First-principles data

## RbNiRhF₆ (P312)
r2SCAN+U results
E_hull: 5 meV/atom
density: 4.01 g/cm³

## MnCo3 (P4/mmm)
DFT (r2SCAN) results
real part of the dielectric function at 633 nm: -1.7
imaginary permittivity ε″ at 633 nm: 22